Simulation summary

monoclinic Zr4ON3F5 (P2_1/c, no. 14)
functional: r²SCAN
cell volume V (52 atoms): 595.4 Å³
volume per atom: 11.45 Å³

SrCaNI (P63mc)
functional: PBEsol
unit-cell volume (Z = 2): 192.5 Å³

rhombohedral PdAu3Hg2Tl (R-3m, no. 166)
functional: PBE
unit-cell volume (hexagonal axes): 450.7 Å³
number of formula units Z: 3

hcp Co (P6_3/mmc, no. 194)
functional: r2SCAN+rVV10
unit cell volume (2 atoms): 21.04 Å³

orthorhombic ordered Mg0.4Cd0.2Zn0.4Te (Imm2, no. 44)
functional: PBEsol
unit cell volume (20 atoms): 624.7 Å³

MgSnO3 (C2/m)
functional: PBEsol
cell volume: 237.1 Å³
number of atoms in the cell: 20
volume per atom: 11.85 Å³

rhombohedral TaWMoP3 (R3, no. 146)
functional: GAM
cell volume (hexagonal axes): 248.9 Å³
number of formula units Z: 3
volume per atom: 13.83 Å³

monoclinic Ba2YAg5S6 (C2/m, no. 12)
functional: PET-MAD-S 1.6 (machine-learned potential)
unit cell volume: 653.8 Å³
number of atoms in the cell: 28
volume per atom: 23.35 Å³

rhombohedral Sc2CaSnO6 (R3, no. 146)
functional: rigid-ion Morse (force field)
cell volume (hexagonal axes): 372.7 Å³
number of atoms in the cell: 30
volume per atom: 12.42 Å³

rhombohedral ordered Sn0.5Ge0.5Se0.5Te0.5 (R3m, no. 160)
functional: PBEsol
cell volume V (hexagonal axes): 316.3 Å³
number of atoms in the cell: 12

trigonal Zr3Pt2 (P-3m1, no. 164)
functional: rSCAN
unit-cell volume (Z = 1): 108.0 Å³

tetragonal K3MnH5 (I4/mcm, no. 140)
functional: r2SCAN+rVV10
volume of the conventional unit cell: 642.2 Å³
number of formula units Z: 4